DFT results

When the (0001) surface of tetradymite-type Sb2Te2Se (R-3m) is calculated with the study of adsorption in HSE06 (starting from r2SCAN+rVV10's structures) (remark: at this coverage), the E_ads(H) from HSE06 is 1.33 eV.